Crystal; Symmetry; System; Method; ω at 50% κ_ph accumulation (100 nm grains) [cm-1]; ω at 90% κ_ph accumulation (100 nm grains) [cm-1]
Al₅P₃S₃; Pmm2; 300 K; r²SCAN; 116; 229
Ba2CuGaS4; P21/m; at 300 K; r²SCAN; 50; 169
ordered CaTe₀.₅Se₀.₅; R3̄m; 300 K; r2SCAN+rVV10; 73; 158
GaSbO₃; R3̄; 300 K; r2SCAN+rVV10; 70; 210
double perovskite Ca₂AlTaO₆; -; 300 K; r²SCAN; 95; 379
Ni3PdO6; R3; at 600 K; r2SCAN+U; 113; 210
MnGe₂F₆; P2₁/c; 300 K; r2SCAN+U; 38; 269
copper oxide (CuO); P4₂/mmc; 600 K; r²SCAN; 104; 236
calcium iridium oxide (Ca₃IrO₆); P2₁/c; 300 K; r²SCAN; 71; 232
VSb₂Se₄; C2/m; 600 K; r2SCAN+rVV10; 39; 99
MoTeS; R3m; 600 K; r2SCAN+rVV10; 80; 136
NiGa2S4; P-3m1; at 600 K; r2SCAN+rVV10; 84; 136
Co(IO₃)₂; P2₁; 600 K; r²SCAN; 44; 120
CrW2Te2Se4; Pc; at 300 K; r2SCAN+rVV10; 73; 114
silver zinc gallium selenide (AgZn₂GaSe₄); I4̄2m; 300 K; r²SCAN; 53; 109
copper scandium indium oxide (Cu₂ScInO₄); P3̄m1; 300 K; r²SCAN; 93; 249
BaCoOS; Cmcm; 300 K; r²SCAN; 63; 217
Ge₂TeS₂; Cc; 600 K; r2SCAN+rVV10; 23; 108
BaGa₂Te₂S₂; Cccm; 600 K; r2SCAN+rVV10; 42; 174
cobalt rhodium oxide (CoRh₂O₄); Fd3̄m; 600 K; r2SCAN+U; 116; 240
Yb₂CuGe₄O₁₂; P1̄; 600 K; r²SCAN; 60; 255
barium calcium copper oxide (BaCaCuO₃); C2/m; 300 K; r²SCAN; 79; 290
strontium zirconium oxide (Sr₆ZrO₈); Fm3̄m; 300 K; r²SCAN; 81; 211
gadolinium lutetium sulfide (GdLu₃S₆); P2₁/m; 600 K; r²SCAN; 53; 108